| Crystal | Symmetry | Theory | Result |
|---|---|---|---|
| rhombohedral AcURu2 | #166 | r²SCAN | first-neighbor distance r(U–Ru) 2.59 Å; first-neighbor distance r(Ac–Ru) 3.46 Å |
| CaPt3AuB | P6/mmm | r²SCAN | first-neighbor distance r(Pt–B) 2.17 Å; first-neighbor distance r(Pt–Au) 2.81 Å; first-neighbor distance r(Ca–Pt) 3.13 Å; first-neighbor distance r(Ca–Au) 3.19 Å |
| rhombohedral LiMn3Br8 | #166 | r²SCAN+U+rVV10 | first-neighbor distance r(Mn–Br) 2.63 Å; first-neighbor distance r(Li–Br) 2.68 Å |
| tetragonal Mg5CuZn | #123 | r²SCAN | first-neighbor distance r(Mg–Cu) 2.69 Å; distance between nearest magnesium atoms 2.94 Å; first-neighbor distance r(Mg–Zn) 2.97 Å |
| monoclinic ErCl3 | #12 | r²SCAN+rVV10 | first-neighbor distance r(Er–Cl) 2.61 Å |
| rhombohedral PdCu | #166 | r²SCAN | first-neighbor distance r(Pd–Cu) 2.62 Å |
| trigonal LaSc2P3 | #164 | r²SCAN | first-neighbor distance r(Sc–P) 2.71 Å; first-neighbor distance r(La–P) 2.94 Å |
| Na2Mn2PaTe6 | C2/m | r²SCAN+rVV10 | first-neighbor distance r(Mn–Te) 2.83 Å; first-neighbor distance r(Pa–Te) 2.97 Å; first-neighbor distance r(Na–Te) 3.15 Å |
| Ir5BeGa4 | P4/mmm | r²SCAN | first-neighbor distance r(Ir–Be) 2.51 Å; first-neighbor distance r(Ir–Ga) 2.56 Å |
| monoclinic CuMn2O5 | #15 | r²SCAN+U | first-neighbor distance r(Cu–O) 1.79 Å; first-neighbor distance r(Mn–O) 1.80 Å |
| B1 PbTe | - | r²SCAN+rVV10 | first-neighbor distance r(Pb–Te) 3.25 Å |
| orthorhombic YCoGa | #62 | r²SCAN | first-neighbor distance r(Co–Ga) 2.47 Å; first-neighbor distance r(Y–Co) 2.87 Å |
| monoclinic Sc6As2PSe3 | #12 | r²SCAN | first-neighbor distance r(Sc–P) 2.60 Å; first-neighbor distance r(Sc–As) 2.67 Å; first-neighbor distance r(Sc–Se) 2.76 Å |
| KAl3Si3O10(OH)2 | Cc | r²SCAN | first-neighbor distance r(H–O) 0.96 Å; first-neighbor distance r(Si–O) 1.60 Å; first-neighbor distance r(Al–O) 1.73 Å; first-neighbor distance r(K–O) 2.69 Å |
| Y5Rh4Sn | P4/mmm | r²SCAN | first-neighbor distance r(Y–Rh) 2.94 Å; first-neighbor distance r(Y–Sn) 3.37 Å |
| rhombohedral La4In3 | #148 | r²SCAN | distance between nearest lanthanum atoms 3.18 Å; first-neighbor distance r(La–In) 3.29 Å |